| crystal | space group | system | theory | remark | result |
|---|---|---|---|---|---|
| corkite (PbFe3(PO4)(SO4)(OH)6) | - | - | r2SCAN+U | - | valence-band hole effective mass within the ab plane 6.7 m_e; hole mass parallel to the c-axis 20 m_e |
| HfPd3/AlGaAs2(001) Schottky contact | - | - | r²SCAN | - | interfacial energy per unit area (γ_int) 1.18 J m⁻² |
| aluminium nitride | - | yttrium–carbon complex (Y_Al–C_N) | r²SCAN | - | lowest energy found at a separation of 3.08 Å relative to the nearest-neighbor pair (charge state -1) -0.79 eV; lowest energy found at a separation of 3.64 Å relative to the nearest-neighbor pair (charge state -1) -0.37 eV; lowest energy found at a separation of 4.37 Å relative to the nearest-neighbor pair (charge state -1) -0.12 eV |
| FeZnP2(0001) surface | P63/mmc, No. 194 | - | r²SCAN | perhaps lowered by a distortion | specific surface energy 0.8 J m⁻² |
| NbW | Cmmm, No. 65 | - | r²SCAN | - | elastic modulus c44 110 GPa; elastic modulus c55 58.7 GPa; elastic modulus c66 62.2 GPa |
| Ca3Ga4O9 | Cmm2, No. 35 | - | r2SCAN shifted to the HSE06 gap | - | refractive index na at 589 nm 1.78; refractive index n along [010] at λ = 589 nm 1.79; index of refraction along c at a wavelength of 589 nm 1.82 |
| TeP2O6F2 | P-3, No. 147 | 2D sheet, 2 layers | rev-vdW-DF2 | - | cleaving energy 0.2 J m⁻² |
| Zn(AlxGa1−x)2O4 (x = 0.25) | Fd-3m, No. 227 | random solid solution | r²SCAN | - | mean atomic volume 10 Å³/atom |